Simulation summary

Cu₂BeGeS₄ (I4̄2m), gap: HSE06, wavelength: 589, thickness: 500 by r2SCAN with independent particles and HSE06's gap, at long wavelengths → long-wave refractive index by independent particles 2.609, long-wave birefringence by independent particles 0.134